## orthorhombic Ca-Cu-Ag compound CaCuAg in Imma
MACE-MPA-0 (machine-learned potential) results
lowest Γ-point phonon frequency excluding acoustic modes (imaginary reported as negative): 66.34 cm^-1

## tetragonal TiNbO$_4$ (titanium niobium oxide) in I$\bar{4}$m2, uniaxial strain ∥ [001]: +1%
DFT (r2SCAN) results
lowest Γ-point phonon frequency excluding acoustic modes (imaginary reported as negative): 82.70 cm^-1

## Y6Zn3AlGa2 in Immm
DFT (PBEsol) results
lowest Γ-point phonon frequency excluding acoustic modes (imaginary reported as negative): 54.15 cm^-1

## hexagonal LuHAt$_2$ in P6$_3$/mmc, at 1 gigapascals
rVV10 results
lowest Γ-point phonon frequency excluding acoustic modes (imaginary reported as negative): 14.58 cm^-1

## tetragonal Ti-Ni-Ag compound Ti$_4$NiAg in P4/mmm
PET-OMat-S (machine-learned potential) results
lowest Γ-point phonon frequency excluding acoustic modes (imaginary reported as negative): 90.81 cm^-1

## tetragonal aluminum monophosphide (AlP) in P4$_2$/mnm, under biaxial strain of +1.5% in the (100) plane
DFT (LDA) results
lowest Γ-point phonon frequency excluding acoustic modes (imaginary reported as negative): 47.66 cm^-1
one-third of the trace of the high-frequency dielectric tensor: 8.207
long-wavelength index of refraction (isotropic average): 2.865
experiment: unstrained AlP (sphalerite, F-43m): electronic permittivity 7.5 (derived from refractive index measurements); unstrained AlP (zincblende, F-43m): refractive index 3 (300 K)

## monoclinic GaB$_3$N$_4$ in Pm, lattice fixed to that of ScB$_3$N$_4$
DFT (r2SCAN) results
lowest Γ-point phonon frequency excluding acoustic modes (imaginary reported as negative): 204.4 cm^-1

## tetragonal HgPbS$_2$ (mercury lead sulfide) in P$\bar{4}$m2
hybrid DFT (HSE06) results
lowest Γ-point phonon frequency excluding acoustic modes (imaginary reported as negative): 25.43 cm^-1

## BaCa3Zn4Ge4 in C2/m, -0.8% uniaxial strain along [001]
PET-OMAD-S (machine-learned potential) results
lowest Γ-point phonon frequency excluding acoustic modes (imaginary reported as negative): 53.39 cm^-1

## tetragonal Hf$_4$SnPbAs$_6$ (hafnium tin lead arsenide) in I$\bar{4}$2m, under biaxial strain of -0.8% in the (100) plane
DFT (r2SCAN) results
lowest Γ-point phonon frequency excluding acoustic modes (imaginary reported as negative): 45.10 cm^-1

## Hg4LaCd in P4/mmm, on the lattice of Mg4LaCd
hybrid DFT (HSE06) results
lowest Γ-point phonon frequency excluding acoustic modes (imaginary reported as negative): 30.98 cm^-1

## monoclinic MgThBr$_6$ (magnesium thorium bromide) in C2/m
r²SCAN+D3(BJ) results
lowest Γ-point phonon frequency excluding acoustic modes (imaginary reported as negative): 39.61 cm^-1

## hexagonal BaPdAs (barium palladium arsenide) in P$\bar{6}$m2
hybrid DFT (HSE06) results
lowest Γ-point phonon frequency excluding acoustic modes (imaginary reported as negative): 85.09 cm^-1

## Li4OBr2 in I4/mmm, +1.5% uniaxial strain along [110]
PET-MAD-S 1.6 (machine-learned potential) results
lowest Γ-point phonon frequency excluding acoustic modes (imaginary reported as negative): 84.66 cm^-1

## tetragonal LaCoNb$_2$O$_7$Cl in P4/mmm
PET-OMat-S (machine-learned potential) results
lowest Γ-point phonon frequency excluding acoustic modes (imaginary reported as negative): -119.0 cm^-1

## monoclinic SrCaAl$_2$Si$_2$O$_8$F$_2$ in C2, ε$_{biax}$ = -2.25% in the (010) plane, all other strains zero
DFT (r2SCAN) results
lowest Γ-point phonon frequency excluding acoustic modes (imaginary reported as negative): 70.24 cm^-1
one-third of the trace of the high-frequency dielectric tensor: 2.814
long-wavelength index of refraction (isotropic average): 1.678